- K4SeTe in P4/mmm: LDA cell volume (6 atoms) 227.8 Å³
- AgSb3Te2 in P-3m1, No. 164: r2SCAN+rVV10 cell volume 168.1 Å³, number of formula units Z 1
- tantalum titanium nitride TaTiN2 in Pmm2, No. 25: MACE-MPA-0 (machine-learned potential) cell volume 41.34 Å³, number of formula units Z 1
- Ga8N5P3 in P3m1, No. 156: PET-OMat-S (machine-learned potential) cell volume 237.3 Å³, number of atoms in the cell 16
- zirconium niobium nitride ZrNbN2 in P3m1, No. 156: LDA cell volume (Z = 1) 54.68 Å³, volume per atom 13.67 Å³
- PtPdSi2 in Pmn21: PBEsol cell volume (8 atoms) 117.8 Å³
- calcium zinc phosphide CaZn2P2 in P-3m1, No. 164: PBEsol cell volume 92.66 Å³, number of formula units Z 1
- Mg2GeSe4 in Pnma, No. 62: r2SCAN cell volume (28 atoms) 670.3 Å³
- Ca-Au-Al compound CaAuAl in P4/nmm, No. 129: OFR2 cell volume 129.8 Å³, number of formula units Z 2, volume per atom 21.63 Å³
- NaNdTiO4 in P4/nmm: r2SCAN cell volume (Z = 2) 180.5 Å³
- half-Heusler BiPdY in F-43m, No. 216: r2SCAN cell volume 298.9 Å³, number of formula units Z 4
- copper zinc oxide Cu2ZnO4 in I4_1/amd, No. 141: PBEsol cell volume (28 atoms) 304.9 Å³
- GaBNSb in R3m, No. 160: vdW-DF-C09 cell volume (hexagonal axes) 184.4 Å³, number of atoms in the cell 12
- platinum aluminum germanide PtAlGe in F-43m, No. 216: PET-OMAD-S (machine-learned potential) cell volume (Z = 4) 206.5 Å³, volume per atom 17.21 Å³
- SnCd2F6 in Cmcm: PBE cell volume 531.3 Å³, number of formula units Z 4, volume per atom 14.76 Å³
- manganese titanium nitride Mn2Ti3N3 in I4/mmm, No. 139: r2SCAN cell volume (16 atoms) 167.2 Å³